First-principles data

orthorhombic Al3PSb2 [Imm2] was studied in r2SCAN, where its unit-cell volume (12 atoms) equals 313.9 Å³ and its volume per atom equals 26.16 Å³.
Rb4Li4Te3Se [I4mm] was studied in HSE06, where its unit-cell volume (24 atoms) equals 746.0 Å³.
Within r2SCAN, orthorhombic AgCNS [Pnnm] is found to have a unit-cell volume of 320.7 Å³ and a number of atoms in the cell of 16.
tetragonal WK2Br6 [I4/m] was studied in r2SCAN+U, where its unit-cell volume equals 578.9 Å³ and its number of formula units Z equals 2.
tetragonal V2Ta5 [I4/mmm] was studied in r2SCAN, where its unit-cell volume equals 235.5 Å³ and its number of formula units Z equals 2.
Within r2SCAN+rVV10, NbNi3Se5 [C2/m] is found to have a unit-cell volume (Z = 4) of 630.4 Å³.
Within r2SCAN+rVV10, P4S6 [P21/m] is found to have a unit-cell volume (Z = 2) of 471.4 Å³.
Within SevenNet-0 (machine-learned potential), orthorhombic Ni2Hf3Si3 [Cmcm] is found to have a unit-cell volume (32 atoms) of 489.8 Å³ and a volume per atom of 15.31 Å³.
orthorhombic lithium thiogallate [Pna21] was studied in PBEsol, where its unit-cell volume equals 322.7 Å³ and its number of formula units Z equals 4.
Within r2SCAN+rVV10, orthorhombic CaKIBr2 [Cmcm] is found to have a unit-cell volume (20 atoms) of 680.8 Å³.
Within r2SCAN, monoclinic Ta6MgC3S6 [C2/m] is found to have a unit-cell volume (32 atoms) of 509.8 Å³.
Within HSE06+D3, Al2SiTe [I-42d] is found to have a unit-cell volume of 405.4 Å³ and a number of formula units Z of 4.
rhombohedral lanthanum oxide [R-3] was studied in PET-MAD-S 1.6 (machine-learned potential), where its unit-cell volume (hexagonal axes, Z = 6) equals 563.1 Å³ and its volume per atom equals 18.77 Å³.
rhombohedral Fe3RuC4 [R3] was studied in PET-MAD-S 1.6 (machine-learned potential), where its unit-cell volume (hexagonal axes, 24 atoms) equals 212.8 Å³.
SnHfNb2S8 [P2/m] was studied in vdW-DF-C09, where its unit-cell volume (Z = 1) equals 243.4 Å³ and its volume per atom equals 20.28 Å³.
Within r2SCAN, CsCuCl2 [Cmcm] is found to have a unit-cell volume (Z = 4) of 432.1 Å³.